crystal  space group  theory  result
GeSiS2Se2  C2  PBEsol  minimum optical phonon frequency ω_min at the Γ point (imaginary modes negative) 57.06 1/cm; mean high-frequency relative permittivity 6.686; isotropically averaged linear thermal expansion coefficient (TEC) at 300 K 11.95 ppm/K; mean Gruneisen parameter ⟨γ⟩ (300 K) 0.484; isobaric heat capacity at 300 K 133.26 J/(mol K); entropy S at T = 298.15 K 189.12 J/(mol K)
ScMn12  I-4m2  r2SCAN  E_above_hull 33 meV per atom; cohesive energy per atom 3.29 eV/atom; density of states at the Fermi level 0.34 per eV per atom; bare Sommerfeld coefficient 10.5 mJ/(mol K²); theoretical density 5.85 g/cm³
HgGaSbTe  R3m  r2SCAN+rVV10  CV,m at 50 K 48.8 J/(mol K); CV,m at 100 K 77.2 J/(mol K); CV,m at 200 K 92.8 J/(mol K); CV,m at 298 K 96.4 J/(mol K); CV,m at 600 K 98.8 J/(mol K); CV,m at 1000 K 99.6 J/(mol K)
Sr6SeS5  C2/m  r2SCAN+rVV10  vibrational entropy at 50 K 40 J/(mol K); vibrational entropy at 100 K 140 J/(mol K); vibrational entropy at 200 K 305 J/(mol K); vibrational entropy at 298 K 415 J/(mol K); vibrational entropy at 600 K 619 J/(mol K); vibrational entropy at 1000 K 770 J/(mol K)